Calculated properties

r2SCAN+rVV10 run on Ba3Hg2O (Cmcm, orthorhombic) finished: unit-cell volume = 813.1 Å³, number of atoms in the cell = 24